Computed values

* Sr-Pd-Zn compound Sr3Pd4Zn2 (C2/m, monoclinic): r2SCAN reflectance (λ = 450 nm) 46 %, reflectance (λ = 550 nm) 52 %, reflectance (λ = 633 nm) 53 %, reflectance (λ = 650 nm) 53 %
* Y-Mg-Cu-In compound YMgCuIn (F-43m, cubic): r2SCAN reflectance (λ = 450 nm) 54 %, reflectance (λ = 550 nm) 45 %, reflectance (λ = 633 nm) 42 %, reflectance (λ = 650 nm) 42 %